We ran r²SCAN on titanium manganese germanide (TiMn6Ge6) in P6/mmm and found that its Ge 4p PDOS per atom integrated over occupied states is 3.0 and its centroid of the occupied Ge 4p PDOS (E_F = 0) is -3.76 eV.
When cadmium iron oxide (Cd6FeO8) in I4/mmm is calculated with r²SCAN+U, the Cd 4d PDOS per atom integrated over occupied states is 9.9, the centroid of the occupied Cd 4d PDOS (E_VBM = 0) is -7.16 eV, the Fe 3d PDOS per atom integrated over occupied states is 5.6, the centroid of the occupied Fe 3d PDOS (E_VBM = 0) is -6.04 eV, the O 2p PDOS per atom integrated over occupied states is 5.2 and the centroid of the occupied O 2p PDOS (E_VBM = 0) is -2.74 eV.